Q: What does r²SCAN give for tetragonal KTaP2 (#122)?
A: The softest optical mode frequency at q = 0 (negative if unstable) is 33.80 cm⁻¹.

Q: What does HSE give for orthorhombic In2S2Se (#71) (same cell size and shape as Sc2S2Se)?
A: The softest optical mode frequency at q = 0 (negative if unstable) is -38.60 cm⁻¹.

Q: What does r²SCAN give for A15 V3Si (Pm-3n) (+1.6% uniaxial strain along [111]) (remark: doubtful)?
A: The softest optical mode frequency at q = 0 (negative if unstable) is 120.6 cm⁻¹.

Q: What does HSE give for monoclinic YSc3O8 (#8)?
A: The softest optical mode frequency at q = 0 (negative if unstable) is 154.4 cm⁻¹.

Task: estimate the Stillinger-Weber (force field) result for rhombohedral HgZnSSe (#160).
Answer: softest optical mode frequency at q = 0 (negative if unstable) 68.91 cm⁻¹

Q: What does r²SCAN give for cubic Cs2NaInH6 (#225)?
A: The softest optical mode frequency at q = 0 (negative if unstable) is 74.40 cm⁻¹, the average ε_∞ is 3.618, the static refractive index n(0) averaged over directions is 1.902 and the signed birefringence (n_ε − n_ω) is 0.000.

Q: What does GGA-PBEsol give for rhombohedral Cd3Mg2Se2Te3 (#160)?
A: The softest optical mode frequency at q = 0 (negative if unstable) is 20.64 cm⁻¹.

Q: What does r²SCAN give for wolframite-type GaTaO4 (+2.4% (001) biaxial strain, out-of-plane dimension fixed)?
A: The softest optical mode frequency at q = 0 (negative if unstable) is 105.9 cm⁻¹.

Task: estimate the PET-OMat-S (machine-learned potential) result for V5Ni (P2/m) (+1.5% biaxial strain in the (001) plane, other dimensions held).
Answer: softest optical mode frequency at q = 0 (negative if unstable) 141.3 cm⁻¹

Task: estimate the rVV10 result for monoclinic ZrSe2Br2 (#12) (-3.6% (001) biaxial strain).
Answer: softest optical mode frequency at q = 0 (negative if unstable) 60.53 cm⁻¹

Q: What does r²SCAN give for trigonal GeSi2 (#164) (1.5 GPa)?
A: The softest optical mode frequency at q = 0 (negative if unstable) is 79.25 cm⁻¹, the lattice thermal conductivity at room temperature, averaged over x, y and z is 83.41 W m⁻¹ K⁻¹, the phonon thermal conductivity κ_ph in the plane normal to c at room temperature is 90.28 W m⁻¹ K⁻¹, the c-axis κ_lat at room temperature is 69.66 W m⁻¹ K⁻¹ and the average κ_L at room temperature (isotopically pure) is 96.77 W m⁻¹ K⁻¹.

Task: estimate the r²SCAN result for tetragonal Cs2PoBrCl5 (#107).
Answer: softest optical mode frequency at q = 0 (negative if unstable) 34.42 cm⁻¹, average ε_∞ 3.109, static refractive index n(0) averaged over directions 1.763 and signed birefringence (n_ε − n_ω) 0.038